Simulation summary

A-type Lu2O3 (P-3m1, #164), temp. 300 K
functional: r2SCAN
cubic anharmonicity of the forces at classical thermal amplitudes as a percentage of the harmonic term: 15
4ph percentage of the scattering rate of heat-carrying modes: 14
Wigner coherence term as a percentage of total κL: 6

BTe (P-3m1, #164)
functional: r²SCAN+rVV10
calculated E_gap: 1.74 eV

rutile SnO2 (P42/mnm), -2% uniaxial strain along [001]
functional: r2SCAN
average transverse strain: 0.710 %

Na2Ga2GeO6 (C2/m, #12), V_{O}, crystallographic position 8j, x/a = 0.22, y/b = 0.16, z/c = 0.69
functional: r²SCAN with HSE06 band edges
remark: further charges may be stable
ZPL position for hole capture by a center of charge +1: 2.90 eV
reorganization energy for hole capture by the q = +1 defect: 1.35 eV
average vibrational quantum for hole capture by a center of charge +1: 54 meV
Huang–Rhys factor S (lower bound, hole capture, q = +1): 24.9
ΔEb (classical, nonradiative hole capture, q = +1): 0.44 eV
PL peak position for radiative hole capture by the +1 charge state: 1.55 eV